Computed values

When LiV4Ru5 (space group P4/mmm) is calculated with r²SCAN, the interband ε2 (0.5 eV) is 62, the interband ε2 (0.75 eV) is 49, the interband ε2 (1 eV) is 43, the interband ε2 (1.25 eV) is 37, the interband ε2 (1.5 eV) is 44 and the interband ε2 (2 eV) is 44.
When KIBrF (space group R3m) is calculated with HSE, the theoretical least direct gap is 2.69 eV, the theoretical band gap with spin-orbit coupling is 2.35 eV and the theoretical least direct gap with spin-orbit coupling is 2.40 eV.
When BaCu3S3 (space group Pm-3n) is calculated with r²SCAN, the field gradient's asymmetry (S) is 0.00, the quadrupole coupling size (S) is 6.28 MHz and the highest NQR line (S) is 3.14 MHz.
When Ca3Au7Si2 (space group P2/m) is calculated with r²SCAN, the colour CIELAB (L*) is 80, the colour CIELAB (a*) is -1, the colour CIELAB (b*) is 5 and the colour CIELAB (C*) is 5.